First-principles data

Task: estimate the r²SCAN result for Li7NpS6 [R3].
Answer: magnetic moment 2.00 μB per formula unit

Task: estimate the r2SCAN+rVV10 result for orthorhombic ScInSe3 [Fddd].
Answer: magnetic moment 0.00 μB per formula unit

Task: estimate the r2SCAN+rVV10 result for In2S [P63/mmc].
Answer: magnetic moment 0.00 μB per formula unit

Task: estimate the HISS result for tetragonal NpPt2Ge2 [I4/mmm] (remark: not the ground state; doubtful: it relaxed to a cell whose proportions differ from the given one's by over 8%).
Answer: magnetic moment 4.36 μB per formula unit

Q: What does optB86b-vdW give for NbSe3 [P21/m]?
A: The magnetic moment is 0.00 μB per formula unit.

Q: What does LDA give for tetragonal Mn2As (dimanganese arsenide) [P4/nmm] (remark: other calculations of this phase find no net moment)?
A: The magnetic moment is 5.30 μB per formula unit.

Task: estimate the HSE06 result for VCrPt6 [P-6m2].
Answer: magnetic moment 3.86 μB per formula unit

Task: estimate the PBEsol result for triclinic Cr2TaNb2N5 [P1] (remark: another spin order may be lower).
Answer: magnetic moment 3.95 μB per formula unit

Q: What does LDA give for monoclinic AgMnO2 [C2/m] (remark: not the ground state)?
A: The magnetic moment is 3.91 μB per formula unit.

Q: What does r2SCAN+rVV10 give for CsTlF2 [C2/c]?
A: The magnetic moment is 0.00 μB per formula unit.

Task: estimate the r²SCAN result for tetragonal FePdNi6 [P4/mmm].
Answer: magnetic moment 7.57 μB per formula unit

Task: estimate the r²SCAN result for orthorhombic RbPdNbS3 [Cmcm].
Answer: magnetic moment 0.00 μB per formula unit

Task: estimate the HSE06 result for cubic RhMn [Pm-3m] (remark: other calculations of this phase find no net moment).
Answer: magnetic moment 4.46 μB per formula unit

Task: estimate the r2SCAN+rVV10 result for monoclinic Ta3Te5 [P2_1/m] (remark: the magnetic order is undecided).
Answer: magnetic moment 0.25 μB per formula unit

Task: estimate the PBEsol result for tetragonal MoRu4Ge3 [I4/mmm] (remark: another spin order may be lower).
Answer: magnetic moment 1.43 μB per formula unit

Task: estimate the r²SCAN result for Ti2VSb [P42/mmc].
Answer: magnetic moment 0.00 μB per formula unit

Task: estimate the PBEsol result for rhombohedral Ba2SrMnReO8 [R3m] (remark: another spin order may be lower).
Answer: magnetic moment 4.00 μB per formula unit

Q: What does HSE06 give for low-temperature 2H-barium manganese trioxide?
A: The magnetic moment is 0.00 μB per formula unit.

Q: What does LDA give for cubic MoRhCoCu [F-43m] (remark: not the ground state)?
A: The magnetic moment is 0.00 μB per formula unit.

Q: What does r2SCAN+rVV10 give for orthorhombic PdGeSe [Pca2_1]?
A: The magnetic moment is 0.00 μB per formula unit.

Task: estimate the LDA result for tetragonal Ni9ZnBi2 [P4/mmm].
Answer: magnetic moment 0.30 μB per formula unit

Q: What does PBE give for trigonal LaHfSbO6 [P312]?
A: The magnetic moment is 0.00 μB per formula unit.

Q: What does r2SCAN+U give for Ce4SiBr6 [Pbam]?
A: The magnetic moment is 0.00 μB per formula unit.

Q: What does r2SCAN+rVV10 give for GeS [Pmc21]?
A: The magnetic moment is 0.00 μB per formula unit.